DFT results

Crystal & Symmetry & Functional & Remark & Result \\
\hline
HfGaSbO6 & P42nm & r2SCAN meta-GGA & signs depend on the cell's orientation & piezoelectric stress coefficient e15 -0.31 C/m2; piezoelectric stress coefficient e31 -0.24 C/m2; piezoelectric stress coefficient e33 0.10 C/m2 \\
manganese gallium chromium oxide Mn2GaCrO6 & P1 & r2SCAN+U and HSE06 & signs depend on the cell's orientation & piezoelectric stress coefficient e11 0.01 C/m2; piezoelectric stress coefficient e12 -0.24 C/m2; piezoelectric stress coefficient e13 -0.06 C/m2; piezoelectric stress coefficient e14 0.13 C/m2; piezoelectric stress coefficient e15 -0.33 C/m2; piezoelectric stress coefficient e16 0.04 C/m2 \\
ScAlV2O6 & P1 & r2SCAN+U and HSE06 & signs depend on the cell's orientation & piezoelectric stress coefficient e11 0.42 C/m2; piezoelectric stress coefficient e12 -0.40 C/m2; piezoelectric stress coefficient e13 -0.11 C/m2; piezoelectric stress coefficient e14 0.36 C/m2; piezoelectric stress coefficient e15 0.45 C/m2; piezoelectric stress coefficient e16 -0.35 C/m2 \\
CdCuAgSiSe4 & I-4 & r2SCAN meta-GGA & signs depend on the cell's orientation & piezoelectric stress coefficient e14 0.21 C/m2; piezoelectric stress coefficient e15 -0.03 C/m2; piezoelectric stress coefficient e31 -0.02 C/m2; piezoelectric stress coefficient e36 0.13 C/m2 \\
lithium zinc germanate (Li2ZnGeO4) & Pmn21 & r2SCAN meta-GGA & signs depend on the cell's orientation & piezoelectric stress coefficient e15 0.34 C/m2; piezoelectric stress coefficient e24 0.30 C/m2; piezoelectric stress coefficient e31 0.45 C/m2; piezoelectric stress coefficient e32 0.49 C/m2; piezoelectric stress coefficient e33 -0.91 C/m2 \\
AlSiCN & P3m1 & r2SCAN meta-GGA & signs depend on the cell's orientation & piezoelectric stress coefficient e15 0.29 C/m2; piezoelectric stress coefficient e22 0.17 C/m2; piezoelectric stress coefficient e31 0.41 C/m2; piezoelectric stress coefficient e33 -1.01 C/m2 \\
CrAg3O4F & P-43m & r2SCAN meta-GGA & signs depend on the cell's orientation & piezoelectric stress coefficient e14 0.66 C/m2 \\
SiSe & Cmc21 & r2SCAN+rVV10 and r2SCAN & signs depend on the cell's orientation & piezoelectric stress coefficient e15 -0.07 C/m2; piezoelectric stress coefficient e24 0.04 C/m2; piezoelectric stress coefficient e31 0.02 C/m2; piezoelectric stress coefficient e32 -0.21 C/m2; piezoelectric stress coefficient e33 -0.50 C/m2 \\
Zn4P6N12Se & I-43m & r2SCAN meta-GGA & signs depend on the cell's orientation & piezoelectric stress coefficient e14 0.12 C/m2 \\
MnSc2VO6 & P1 & r2SCAN+U and HSE06 & signs depend on the cell's orientation & piezoelectric stress coefficient e11 0.32 C/m2; piezoelectric stress coefficient e12 0.83 C/m2; piezoelectric stress coefficient e13 0.45 C/m2; piezoelectric stress coefficient e14 0.25 C/m2; piezoelectric stress coefficient e15 0.61 C/m2; piezoelectric stress coefficient e16 -0.20 C/m2 \\
In2TeSe & P-6m2 & r2SCAN+rVV10 and r2SCAN & signs depend on the cell's orientation & piezoelectric stress coefficient e22 0.02 C/m2 \\
TiFeIrAl intermetallic & F-43m & r2SCAN meta-GGA & signs depend on the cell's orientation & piezoelectric stress coefficient e14 -0.70 C/m2 \\
AgGaTeSe & Cc & r2SCAN+rVV10 and r2SCAN & signs depend on the cell's orientation & piezoelectric stress coefficient e31 0.05 C/m2; piezoelectric stress coefficient e32 -0.03 C/m2; piezoelectric stress coefficient e33 0.00 C/m2; piezoelectric stress coefficient e35 0.05 C/m2 \\
GaAlSb2 & I-42d & r2SCAN+rVV10 and r2SCAN & signs depend on the cell's orientation & piezoelectric stress coefficient e14 -0.14 C/m2; piezoelectric stress coefficient e36 -0.15 C/m2 \\